compound & space group & method & formation energy per atom [eV/atom] & lab value \\
\hline
CaSO4·2H2O & C2/c & r2SCAN+rVV10 & -1.8 & formation enthalpy = -2021.1 kJ/mol for CaSO4(H2O)2 (298.15 K) \\
Nb5GaSn3 & P63/mcm & r²SCAN & -0.3 & - \\
La2MgCo6 & I41/amd & PBE & 0.0 & - \\
Mo$_2$TaWN$_2$ & No. 99 & revPBE & -0.3 & - \\